According to DFT (r2SCAN), TiAl (C2/m) has an atomic volume of 16.1 Å3/atom.

At the DFT (r2SCAN) level, Mg7Se2Te5 (R3m) shows an electron band mass of 0.25 m_0.

At the r2SCAN+U level, LaAgMgFeO6 (Pc) shows a formation energy relative to the convex hull of 138 meV atom⁻¹ and a calculated density of 5.84 g/cm3.

At the r2SCAN+rVV10 level, a (1 1 0)-oriented ordered Mg0.25Hg0.75Se surface (P-43m) (Hg2Se2 termination above MgHgSe2 and, on the other side, MgHgSe2 termination above Hg2Se2) shows a mean surface energy γ of 0.37 J/m^2 and an average isotropic surface stress (positive = tensile) of 0.3 N/m.

At the DFT (LDA) level, Ca2RuNiGe2 (P-4m2) shows a D(E) averaged from about 0.4 eV below to about 0.4 eV above EF of 0.654 states/eV per atom.

At the r2SCAN+rVV10 level, a neutral Hf-on-Zr antisite (site 2 of 2) in Hf3Zr2TaN6 (P3m1) (48-atom cell, from the pure elements) shows a ΔEf of 0.04 eV.

At the r2SCAN+rVV10 level, Sr3As4O12Cl2 (R-3) shows a magnetization M of 0.00 Bohr magnetons per atom.

According to DFT (r2SCAN), Ca2HfTiN4 (P2/m) (remark: has imaginary modes) has a most negative phonon frequency of -231 cm^-1 and a maximum phonon wavenumber of 679 cm^-1.

At the r2SCAN+rVV10 level, C5H4Br2CuN (P2_1/c) shows a formation energy relative to the convex hull of 288 meV atom⁻¹, an atomisation energy per atom of 4.64 eV atom⁻¹ and a calculated density of 2.93 g/cm3.

As measured, Tb2S3 (Pnma) has a density of 6.35 g/cm³ (orthorhombic). According to DFT (r2SCAN), Tb2S3 (Pnma) has a modulus of elasticity in shear of 41.6 GPa, a tensile modulus of 108 GPa, a Poisson ratio (ν) of 0.29, a calculated density of 6.32 g/cm3, an inverse volume compressibility of 86.0 GPa and a universal elastic anisotropy (AU) of 0.29.

At the PET-MAD-S 1.6 (machine-learned potential) level, TiWCu (P4/nmm) (+3.6% biaxial strain in the (110) plane, other dimensions held) shows a total energy per atom referenced to zero strain of 43.36 meV atom⁻¹ and an average in-plane stress (tensile positive) of 12.28 GPa.

At the DFT (r2SCAN) level, a (0 0 1)-oriented SrSi(AsO4)2 surface (C2/m) (half a layer of Sr termination above O, from the bulk band edges) shows a surface ionization energy of 4.84 eV.

At the DFT (r2SCAN) level, MgZn2SeTe2 (P3m1) (+3.6% uniaxial strain along [0001]) shows an atomic volume of 28.6 Å3/atom.

According to r2SCAN with HSE06 band edges, a cobalt atom occupying a magnesium lattice site (Co(Mg)) in MgAl2TiO6 (R3) (at the defect's most favorable μ limit) has an energy of defect formation with the Fermi level at the gap centre of 0.18 eV.

At the DFT (r2SCAN) level, SnTa3Se6 (P63/mcm) shows a wavelength at the reflectance minimum of 500 nm and a reflectivity at the bottom of the spectral dip of 33 %.

According to G0W0 from r2SCAN, V2O5 (Pmmn) (remark: or more) has a largest principal electron effective mass (G₀W₀) of 50 m_0.

At the r2SCAN+rVV10 level, C5H6N4O5 (P2_1/c) shows a formation energy relative to the convex hull of 531 meV atom⁻¹, an atomisation energy per atom of 4.51 eV atom⁻¹ and a calculated density of 1.86 g/cm3.

According to r2SCAN+rVV10, the Sn(110)/SiB3(010) interface (remark: this method failed a lab check: work of separation) has a work of separation of 2.13 J/m^2.

According to DFT (r2SCAN), BaAg(SeO4)2 (P-1) has a number of electrons in occupied 2p states per O atom of 4.9 and a centre of gravity of the occupied O 2p states with respect to the top of the valence band of -2.77 eV.

At the DFT (r2SCAN) level, Zr7Pt3 (P6_3mc) (remark: metallic, and in good metals electrons carry most of the heat) shows a B/G ratio of 3.28, a longitudinal sound velocity of 4.14 km s⁻¹, a shear sound velocity of 1.93 km s⁻¹, a Debye sound velocity vD of 2.17 km s⁻¹, a Debye temperature of 232 K and a minimum lattice thermal conductivity κ_min of 0.57 W/m·K.

According to DFT (r2SCAN), Lu2MoO5 (P2/m) has an atomic volume of 12.6 Å3/atom.

According to DFT (r2SCAN), ScPtCuSn (F-43m) has an elastic constant C11 of 144 GPa, an elastic constant C12 of 134 GPa and an elastic constant C44 of 67.5 GPa.

According to r2SCAN with spin–orbit coupling, SrCaPb2Cl8 (P2/m) has a valence-band spin-splitting energy of 0.00 meV, a valence-band spin-splitting strength αv of 0.00 eV Å, a spin splitting of the conduction band of 0.00 meV and a linear spin-splitting coefficient of the conduction band of 0.00 eV Å.

According to r2SCAN with HSE06's opening, an a-SiO2/largely crystalline HfO2 stack with a dipole layer of 75% Al/25% Y oxide (remark: a learned potential made the glass) has a theoretical bandgap (slab calculation) of 4.992 eV.

According to HSE06 with spin–orbit coupling, holes in CaSO4 (P6422) has a Seebeck coefficient α for a doping density of 1e+18/cm³ at 900 K of 806 uV/K, a Seebeck coefficient α for a doping density of 1e+19/cm³ at 900 K of 608 uV/K, a Seebeck coefficient α for a doping density of 1e+20/cm³ at 900 K of 410 uV/K and a Seebeck coefficient α for a doping density of 1e+21/cm³ at 900 K of 216 uV/K.

According to DFT (r2SCAN), Sc5Mg2RuRh2 (P4/mbm) has an imaginary dielectric function ε2 (interband only) at 3 eV of 14 and an imaginary dielectric function ε2 (interband only) at 5 eV of 7.7.

According to r2SCAN+SOC, the (100) surface of Zr2WSi2 (P4/mbm) (13.3 Å film) has a surface formation energy of 2.66 J/m^2.

At the r2SCAN+rVV10 level, amorphous Sn44In29Zn17W10 oxide (remark: a learned potential made the glass; this method failed its lab check; its conductivities tend to be low) shows a 600 K thermal conductivity by the Allen-Feldman (AF) method of 0.844 W/m·K.

According to DFT (r2SCAN), Ca2Pd3AgSb4 (P-4m2) has an imaginary dielectric function ε2 (interband only) at 3 eV of 10 and an imaginary dielectric function ε2 (interband only) at 5 eV of 7.6.

At the r2SCAN with HSE06 band edges level, hydrogen in an interstitial position (H(i)) in BaSO4 (Pnma) (at the defect's most favorable μ limit) shows a ΔEf(q = +1) with the Fermi energy at the VBM of -1.95 eV, a ΔEf(q = 0) with the Fermi energy at the VBM of 3.20 eV and a ΔEf(q = -1) with the Fermi energy at the VBM of 6.47 eV.

At the hybrid DFT (HSE06) level, Li2CaHgCl6 (R3) shows a theoretical E_gap of 4.16 eV.

According to DFT (r2SCAN), Ti3O (Cmmm) has a volume-specific absorption cross-section σ_abs/V of a small sphere in H₂O (400–700 nm) of 13 μm²/μm³ and a volume-specific absorption cross-section σ_abs/V of a small sphere in H₂O (700–1350 nm) of 4.2 μm²/μm³.